| compound | symmetry | theory | maximum phonon frequency at Γ (simulation cell) [cm-1] | mixing enthalpy with respect to R-3m KRhSe2 and R-3m KRhTe2 [meV per atom] |
|---|---|---|---|---|
| Rh3K3Te5Se | Cm, monoclinic | DFT-HSE06 | 216.6 | 11.32 |